Calculated properties

r2SCAN+rVV10 predicts that CuAsO$_4$ in C2/m has an isochoric heat capacity (50 K) of 11.4 J/(mol K), an isochoric heat capacity (100 K) of 33.6 J/(mol K), an isochoric heat capacity (200 K) of 75.0 J/(mol K), an isochoric heat capacity (298 K) of 102.6 J/(mol K), an isochoric heat capacity (600 K) of 134.4 J/(mol K) and an isochoric heat capacity (1000 K) of 144.0 J/(mol K).